Simulation summary

La$_{2}$RhZn$_{5}$ in Cmcm
functional: DFT (r2SCAN)
width of the energy range where the principal components of Re ε differ in sign: 0.00 eV
mean ε2 over 800–2500 nm (interband only, no Drude term): 58

La8PTe4S3 in R-3m
functional: r2SCAN+rVV10
width of the energy range where the principal components of Re ε differ in sign: 0.23 eV
mean ε2 over 800–2500 nm (interband only, no Drude term): 29

LaMg$_{2}$Ga in Cmcm
functional: DFT (r2SCAN)
width of the energy range where the principal components of Re ε differ in sign: 0.00 eV
mean ε2 over 800–2500 nm (interband only, no Drude term): 37

LaPdZn2In in Imm2
functional: DFT (r2SCAN)
width of the energy range where the principal components of Re ε differ in sign: 0.00 eV
mean ε2 over 800–2500 nm (interband only, no Drude term): 39

Ca2LaAu2 in P21/m
functional: DFT (r2SCAN)
width of the energy range where the principal components of Re ε differ in sign: 0.00 eV
mean ε2 over 800–2500 nm (interband only, no Drude term): 33

Y2NiCu3Ge4 in P-4m2
functional: DFT (r2SCAN)
width of the energy range where the principal components of Re ε differ in sign: 0.00 eV
mean ε2 over 800–2500 nm (interband only, no Drude term): 30

La4Ni3Zn in Pmm2
functional: DFT (r2SCAN)
width of the energy range where the principal components of Re ε differ in sign: 0.00 eV
mean ε2 over 800–2500 nm (interband only, no Drude term): 41

NiPd$_{5}$As$_{4}$ in C2/m
functional: DFT (r2SCAN)
width of the energy range where the principal components of Re ε differ in sign: 0.00 eV
mean ε2 over 800–2500 nm (interband only, no Drude term): 50

Ca3Zn2Al4 in C2/m
functional: DFT (r2SCAN)
width of the energy range where the principal components of Re ε differ in sign: 0.00 eV
mean ε2 over 800–2500 nm (interband only, no Drude term): 30

Cu$_{12}$ZnAl$_{3}$ in P4/mmm
functional: DFT (r2SCAN)
width of the energy range where the principal components of Re ε differ in sign: 0.00 eV
mean ε2 over 800–2500 nm (interband only, no Drude term): 12

Y$_{2}$Ni$_{3}$CuAl$_{4}$ in P$\bar{4}$m2
functional: DFT (r2SCAN)
width of the energy range where the principal components of Re ε differ in sign: 0.00 eV
mean ε2 over 800–2500 nm (interband only, no Drude term): 32

SrAgIn$_{11}$ in C2/m
functional: DFT (r2SCAN)
width of the energy range where the principal components of Re ε differ in sign: 0.00 eV
mean ε2 over 800–2500 nm (interband only, no Drude term): 94